Simulation summary

rVV10 gives LuRuZn4 in F-43m, no. 216 a longitudinal wave speed c_L in a polycrystal of 4.563 km s⁻¹, a speed of sound (shear waves, polycrystal) of 2.561 km s⁻¹ and a Debye temperature from elastic constants of 339.7 K.